Computed values

| crystal | symmetry | theory | PBEsol refractive index | Δn (PBEsol) |
|---|---|---|---|---|
| Ba₂ZnN₂ | I4/mmm | PBEsol, on the structure from B3LYP, of the electrons alone, at long wavelengths | 2.660 | 0.674 |